Q: What does a dielectric-dependent hybrid + SOC give for the interface of β-Al₁.₅In₀.₂₅Ga₀.₂₅O₃ with β-Al₀.₇₅In₀.₅Ga₀.₇₅O₃, strained to β-Ga₂O₃ (010) (remark: this method failed a lab check: barrier for holes)?
A: The valence band offset (first layer relative to the second layer) is -0.217 eV.

Task: estimate the HSE06 + SOC result for the interface of Ga₀.₆₈₇₅In₀.₃₁₂₅N with Ga₀.₈₁₂₅In₀.₁₈₇₅N, strained to ZnO (0001) (remark: this method failed a lab check: barrier for holes).
Answer: valence band offset (first layer relative to the second layer) 0.142 eV

Q: What does a dielectric-dependent hybrid + SOC give for the interface of PbTiO₃ with KSb₀.₅Ta₀.₅O₃, strained to SrTiO₃ (001)?
A: The valence band offset (first layer relative to the second layer) is 1.72 eV, the theoretical energy gap of the first layer is 2.41 eV and the theoretical energy gap of the second layer is 5.48 eV.

Q: What does a dielectric-dependent hybrid + SOC give for the interface of β-Al₁.₂₅In₀.₂₅Ga₀.₅O₃ with β-Ga₁.₅Al₀.₅O₃, strained to β-Ga₂O₃ (001) (remark: this method failed a lab check: barrier for holes)?
A: The valence band offset (first layer relative to the second layer) is -0.248 eV.

Q: What does HSE06 + SOC give for the interface of Ge with Mg₀.₈₇₅Zn₀.₁₂₅S, strained to Ge (110)?
A: The valence band offset (first layer relative to the second layer) is 3.076 eV, the theoretical energy gap of the first layer is 0.716 eV and the theoretical energy gap of the second layer is 4.227 eV.

Q: What does HSE06 + SOC give for AlP0.25Sb0.75/Hg0.4375Zn0.125Mg0.4375S0.75Te0.25 on InP(110)?
A: The valence band offset (first layer relative to the second layer) is 1.04 eV, the theoretical energy gap of the first layer is 1.12 eV and the theoretical energy gap of the second layer is 1.42 eV.

Q: What does a dielectric-dependent hybrid + SOC give for the interface of BaTiO3 with PbTi0.75Sn0.25O3, strained to PbTi0.75Sn0.25O3 (001)?
A: The valence band offset (first layer relative to the second layer) is -0.616 eV, the theoretical energy gap of the first layer is 3.199 eV and the theoretical energy gap of the second layer is 2.601 eV.

Task: estimate the HSE06 + SOC result for Mg0.375Zn0.625O/Mg0.1875Zn0.8125O on GaN(0001) (remark: this method failed a lab check: barrier for holes).
Answer: valence band offset (first layer relative to the second layer) -0.196 eV

Q: What does HSE06 + SOC give for the interface of Al₀.₆₂₅In₀.₃₇₅N with Ga₀.₈₁₂₅In₀.₁₈₇₅N, strained to GaN (0001) (remark: this method failed a lab check: barrier for holes)?
A: The valence band offset (first layer relative to the second layer) is -0.267 eV.

Task: estimate the HSE06 + SOC result for the interface of Cd₀.₆₂₅Zn₀.₃₇₅S with Ge, strained to Ge (110).
Answer: valence band offset (first layer relative to the second layer) -2.01 eV, theoretical energy gap of the first layer 2.44 eV and theoretical energy gap of the second layer 0.716 eV

Q: What does HSE06 + SOC give for the interface of AlSb₀.₇₅P₀.₂₅ with GaSb₀.₈₇₅As₀.₁₂₅, strained to GaSb (001)?
A: The valence band offset (first layer relative to the second layer) is -0.507 eV, the theoretical energy gap of the first layer is 1.188 eV and the theoretical energy gap of the second layer is 0.438 eV.

Q: What does HSE06 + SOC give for the interface of InP with Mg₀.₃₇₅Zn₀.₆₂₅Se, strained to InP (110)?
A: The valence band offset (first layer relative to the second layer) is 0.721 eV, the theoretical energy gap of the first layer is 1.384 eV and the theoretical energy gap of the second layer is 2.422 eV.

Q: What does a dielectric-dependent hybrid + SOC give for the interface of β-Ga1.75In0.25O3 with β-Ga1.5In0.5O3, strained to β-Ga1.75In0.25O3 (010) (remark: this method failed a lab check: barrier for holes)?
A: The valence band offset (first layer relative to the second layer) is -0.068 eV.

Task: estimate the a dielectric-dependent hybrid + SOC result for the interface of β-Ga2O3 with β-AlGa0.75In0.25O3, strained to β-AlGa0.75In0.25O3 (010) (remark: this method failed a lab check: barrier for holes).
Answer: valence band offset (first layer relative to the second layer) 0.0606 eV

Q: What does a dielectric-dependent hybrid + SOC give for KTaO3/SrHf0.75Ti0.25O3 on KTaO3(001)?
A: The valence band offset (first layer relative to the second layer) is -0.0239 eV, the theoretical energy gap of the first layer is 3.77 eV and the theoretical energy gap of the second layer is 4.92 eV.

Task: estimate the HSE06 + SOC result for the interface of Ga0.8125Al0.1875N with Al0.875In0.125N, strained to Ga0.8125Al0.1875N (0001) (remark: this method failed a lab check: barrier for holes).
Answer: valence band offset (first layer relative to the second layer) 0.339 eV

Q: What does a dielectric-dependent hybrid + SOC give for the interface of LaSc₀.₇₅Al₀.₂₅O₃ with Y₀.₅La₀.₅ScO₃, strained to GdScO₃ (001)?
A: The valence band offset (first layer relative to the second layer) is 0.035 eV, the theoretical energy gap of the first layer is 6.298 eV and the theoretical energy gap of the second layer is 6.345 eV.

Q: What does HSE06 + SOC give for Al0.0625Ga0.9375N/Al0.3125Ga0.6875N on ZnO(0001) (remark: this method failed a lab check: barrier for holes)?
A: The valence band offset (first layer relative to the second layer) is 0.140 eV.

Task: estimate the a dielectric-dependent hybrid + SOC result for the interface of β-In₀.₅Al₀.₅GaO₃ with β-Al₀.₅In₀.₂₅Ga₁.₂₅O₃, strained to β-In₀.₂₅Ga₁.₇₅O₃ (001) (remark: this method failed a lab check: barrier for holes).
Answer: valence band offset (first layer relative to the second layer) 0.0844 eV

Task: estimate the a dielectric-dependent hybrid + SOC result for the interface of BaTiO₃ with KNbO₃, strained to KNbO₃ (001).
Answer: valence band offset (first layer relative to the second layer) 0.143 eV, theoretical energy gap of the first layer 3.184 eV and theoretical energy gap of the second layer 2.889 eV

Q: What does a dielectric-dependent hybrid + SOC give for the interface of BaTiO₃ with SrSn₀.₇₅Zr₀.₂₅O₃, strained to BaTiO₃ (001)?
A: The valence band offset (first layer relative to the second layer) is 0.991 eV, the theoretical energy gap of the first layer is 3.187 eV and the theoretical energy gap of the second layer is 5.575 eV.

Q: What does a dielectric-dependent hybrid + SOC give for the interface of LaScO₃ with Pb₀.₅Ba₀.₅TiO₃, strained to LaScO₃ (001)?
A: The valence band offset (first layer relative to the second layer) is -0.737 eV, the theoretical energy gap of the first layer is 6.168 eV and the theoretical energy gap of the second layer is 2.646 eV.

Q: What does a dielectric-dependent hybrid + SOC give for the interface of KNbO₃ with La₀.₅Bi₀.₅Ga₀.₅Sc₀.₅O₃, strained to KNbO₃ (001)?
A: The valence band offset (first layer relative to the second layer) is -0.659 eV, the theoretical energy gap of the first layer is 2.889 eV and the theoretical energy gap of the second layer is 3.846 eV.

Q: What does a dielectric-dependent hybrid + SOC give for the interface of SrSnO3 with Na0.5K0.5NbO3, strained to Na0.5K0.5NbO3 (001)?
A: The valence band offset (first layer relative to the second layer) is -0.670 eV, the theoretical energy gap of the first layer is 4.605 eV and the theoretical energy gap of the second layer is 3.067 eV.